Calculated properties

Calculations on PtAgCu6 (P4/mmm) with PBEsol (remark: without LO-TO splitting) yield a highest-frequency Γ mode without LO–TO splitting of 238 1/cm.
With HSEsol, we obtain for Cs2AgSbCl6 double perovskite (Fm-3m) a calculated bandgap of 2.05 eV.
Calculations on Ba3PbHf2O9 (P-3m1) with r²SCAN yield a distance to the convex hull of 0.0 meV/atom, a cohesion energy of 6.22 eV/atom, a ρ of 8.31 g/cm3 and a ΔEf with SOC of -3.057 eV/atom.
Calculations on magnesium diiodide (MgI2) (P3m1) with PBEsol+D3(BJ) yield a hole effective mass mh* harmonically averaged over directions of 1.085 m_0.
Calculations on TiSe2 (Fd-3m) (on the lattice of TiS2) with PBEsol yield a frequency of the lowest Γ-point optical mode (negative values denote imaginary frequencies) of 104.4 1/cm.
Calculations on BaScO2F (P4/mmm) with HSE06 yield a calculated bandgap of 4.84 eV.
Calculations on C14H9Cl2NO (P21) with r²SCAN+rVV10 yield a distance to the convex hull of 269 meV/atom, a cohesion energy of 5.25 eV/atom and a ρ of 1.59 g/cm3.
Calculations on Eu2AuGe3 (Fmmm) with r²SCAN yield an unscreened free-carrier plasma energy ħω_p of 1.99 eV, a lowest of the three principal unscreened plasma energies of 1.47 eV, a lowest plasmon energy of 13.25 eV, a solar absorptance αs (opaque) of 53 %, a visible light transmittance of a 10 nm film of 24 % and a spectral width of the hyperbolic regime of 0.00 eV.
With r²SCAN+rVV10, we obtain for magnesium metastannate (MgSnO3) (Cmcm) a volume per atom of 10.7 A^3/atom.
With r²SCAN+rVV10, we obtain for K2LiAsI6 (R-3) a calculated Eg^dir of 2.34 eV and a calculated electronic band gap Eg with SOC included of 2.04 eV.
With r²SCAN, we obtain for PdPtB (Pmn21) an orbital-resolved DOS at EF for Pd 4d (eV⁻¹ per Pd atom) of 0.15, an orbital-resolved DOS at EF for Pt 5d (eV⁻¹ per Pt atom) of 0.17 and an orbital-resolved DOS at EF for B 2p (eV⁻¹ per B atom) of 0.19.
With Meep, on r²SCAN with the gap of HSE06, we obtain for silicon(IV) selenide (SiSe2) (I-42d) a WGP extinction ratio at 193 nm of 27.0 dB and a wire-grid transmittance T at λ = 193 nm of 29 %.
With r²SCAN, we obtain for Fe2Ge (P-3m1) an average Fe Bader charge of 0.17 e and an average Ge Bader charge of -0.34 e.
With r²SCAN, we obtain for Sr2TcO4 (I4/mmm) (at T = 600 K) a third-order force as a percentage of the second-order force for classical thermal displacements of 21, a percent 4-phonon contribution to τ⁻¹ of heat-carrying phonons of 22 and a coherence contribution to lattice thermal conductivity in percent of 15.
Calculations on SrPd2Sn (R-3m) with r²SCAN yield an unscreened free-carrier plasma energy ħω_p of 6.16 eV, a lowest of the three principal unscreened plasma energies of 2.91 eV, a lowest plasmon energy of 10.15 eV, a plasmonic figure of merit −ε′/ε″ at 633 nm of 0.62, a solar absorptance αs (opaque) of 38 % and a visible light transmittance of a 10 nm film of 54 %.
Calculations on p-type transport in RhBO3 (R-3c) with r²SCAN+SOC (remark: The undoped crystal's own electrons and holes change the coefficient by 10 μV/K or more up to 10¹⁸ per cm³ at 900 K, and the second set's often at heavier doping and lower temperature too. Those values hang on the gap, and on giving electrons and holes the same relaxation time. r2SCAN usually makes a gap too narrow. HSE06 gives these bands a gap of 3.13 eV) yield a thermopower at room temperature for a doping level of 1e+18 cm⁻³ of 824 μV K⁻¹, a thermopower at room temperature for a doping level of 1e+19 cm⁻³ of 625 μV K⁻¹, a thermopower at room temperature for a doping level of 1e+20 cm⁻³ of 427 μV K⁻¹ and a thermopower at room temperature for a doping level of 1e+21 cm⁻³ of 229 μV K⁻¹.